DFT results

When Ti4Si3Ge (No. 10) (+4.5% uniaxial strain parallel to [100]) is calculated with PBEsol, the mean density of states in a window of roughly ±0.2 eV centred on EF is 0.571 states/eV per atom and the axial stress under uniaxial loading (tensile positive) is 4.772 GPa.
When Hg2Cd2MgSe5 (No. 119) (-1.2% uniaxial strain parallel to [110]) is calculated with r²SCAN (remark: without LO-TO splitting), the highest Γ-point phonon frequency is 296 cm^-1.
When ScSb3S6 (No. 11) is calculated with r²SCAN+rVV10, the bulk modulus B is 35 GPa.
When SbH2Cl6 (No. 15) is calculated with r²SCAN+rVV10, the energy above hull (E_hull) is 63 meV/atom, the atomisation energy per atom is 2.47 eV/atom, the crystallographic density Dx is 2.62 g/cm³ and the ΔHf (incl. SOC) is -0.761 eV/atom.